Calculated properties

| Compound | Symmetry | Method | Volume [A^3/atom] |
|---|---|---|---|
| CoCu$_{4}$Al$_{7}$ | Cmm2 | EAM (force field) | 15.3 |
| ScInTe3 | Cmc21 | r²SCAN | 34.4 |